Computed values

Within r²SCAN+rVV10, the (113) surface of ScCoPdIn [P4/nmm] is found to have a surface energy of 1.87 J/m².
The (100) facet of GeHf$_{3}$O$_{8}$ [No. 215] (terminated by 2 O over 2 Hf, from the bulk band edges) was studied in DFT-HSE06, where its surface ionization energy equals 8.89 eV.
ErFe9Lu2 [R-3m] was studied in DFT-r2SCAN, where its volume equals 15.1 Å³ per atom.
Within r²SCAN+rVV10, BaTm2Te4 [Pnma] is found to have an electrons per atom (filled shells, Ba 5p) of 6.0, a band centre from the valence band top (filled shells, Ba 5p) of -13.35 eV, an electrons per atom (filled shells, Tm 5d) of 1.9, an electrons per atom (filled shells, Te 5s) of 1.7, a band centre from the valence band top (filled shells, Te 5s) of -10.48 eV and an electrons per atom (filled shells, Te 5p) of 4.8.
body-centered tetragonal In(110) on a monoclinic Y$_{2}$Si$_{2}$O$_{7}$(110) substrate was studied in r²SCAN+rVV10, where its shortest distance across equals 2.36 Å and its interface dipole equals 0.44 eV.
Within r²SCAN+U+rVV10, Cl$_{12}$Cr$_{3}$Cs$_{4}$K [No. 139] is found to have a nearest neighbours (Cr–Cl) of 2.31 Å, a nearest neighbours (K–Cl) of 2.81 Å and a nearest neighbours (Cs–Cl) of 3.65 Å.
Within r²SCAN+rVV10, C$_{6}$H$_{2}$KN$_{3}$O$_{7}$ [No. 11] is found to have a mean Bader basin volume (K) of 18.8 Å³, a mean Bader basin volume (C) of 9.0 Å³, a mean Bader basin volume (O) of 15.1 Å³, a mean Bader basin volume (N) of 7.2 Å³ and a mean Bader basin volume (H) of 5.0 Å³.
Within DFT-r2SCAN, antiperovskite CCo$_{3}$Mg is found to have a shear modulus of 107 GPa and a Young's modulus of 268 GPa.